Simulation summary

Within rVV10, BaGe2I6 (R-3m) is found to have an atomic volume of 41 A^3/atom. Within rVV10, C2H3AuClN (#11) is found to have an atomic volume of 14 A^3/atom.